DFT results

| Crystal | Space group | Case | Theory | Remark | Result |
|---|---|---|---|---|---|
| triclinic BaHgSn2Br8 | No. 2 | - | r2SCAN+rVV10 | - | EFG Vzz (Ba) 7.07 ×10²¹ V/m²; EFG asymmetry parameter η at the Ba site 0.58; magnitude of CQ(Ba) 40.4 MHz; highest Ba NQR frequency 21.3 MHz; EFG Vzz (Sn) -6.91 ×10²¹ V/m²; EFG asymmetry parameter η at the Sn site 0.12 |
| KNaAu2Se2 | Amm2 | - | PBEsol | - | hole conductivity effective mass (directional harmonic mean) 0.692 m_0 |
| rhombohedral tin disulfide | No. 166 | (0001) surface | r2SCAN+rVV10 | - | specific surface energy 0.14 J/m2 |
| rhombohedral Ba6PdPt2Ag | No. 146 | - | r2SCAN | - | bulk modulus K 24 GPa |
| Lu3Si5 contact to Si(100), with P segregated at the interface | - | - | r2SCAN with HSE06 band edges | this method failed its lab check | n-type Schottky barrier height 0.02 eV; p-type Schottky barrier height 1.10 eV |
| ZnReO3F3 | Pmn21 | - | HSE06 | - | calculated Eg (direct) 4.79 eV; calculated E_gap with SO coupling 4.55 eV |
| tetragonal Sr2Pd3AgGa4 | No. 115 | - | r2SCAN | - | ΔHf -0.64 eV atom⁻¹ |
| thortveitite-type indium disilicate | - | antisite Si on the In sublattice | r2SCAN with HSE06 band edges | further charges may be stable | zero-phonon line (ZPL) for hole capture at q = 0 4.13 eV; relaxation energy for hole capture in charge state 0 1.27 eV; ⟨ħω⟩ (h⁺ capture, initial q = 0) 63 meV; lower-bound estimate of the Huang–Rhys parameter S for hole trapping in charge state 0 20.2; classical hole capture barrier (q = 0) 1.61 eV; PL peak position for radiative hole capture by the 0 charge state 2.86 eV |
| trigonal molybdenum sulfide selenide | No. 164 | antisite S on the Mo sublattice | r2SCAN+rVV10 with HSE06 band edges | further charges may be stable | zero-phonon line (ZPL) for hole capture at q = -1 0.70 eV; relaxation energy for hole capture in charge state -1 0.04 eV; PL peak position for radiative hole capture by the -1 charge state 0.66 eV; spectral width of the emission at room temperature (h⁺ capture, initial q = -1) 0.11 eV |
| monoclinic La3Au2Sn4 | No. 12 | - | r2SCAN | - | reflectance (λ = 450 nm) 47 %; reflectance (λ = 550 nm) 45 %; reflectance (λ = 633 nm) 47 %; reflectance (λ = 650 nm) 48 % |
| Sc6FeSb2 | P-62m | (10-10) surface | the study of a molecule's splitting in DFT (r2SCAN, on a path from the gas that only a learned potential relaxed) | on (10−10) | r2SCAN activation energy for H2 dissociation from the gas phase 0 eV |
| triclinic magnesium pyroborate | No. 2 | (10-1) surface, O termination above Mg, from the bulk band edges | r2SCAN | - | surface EA 0.53 eV |